[PET-MAD-S 1.6 (machine-learned potential)] tetragonal Ag2CuTe4V (#111): cell volume V = 245.3 Å³, number of atoms in the cell = 8
[MACE-MPA-0+D3(BJ) (machine-learned potential)] trigonal S3SeW2 (#156): cell volume V = 110.9 Å³, number of formula units Z = 1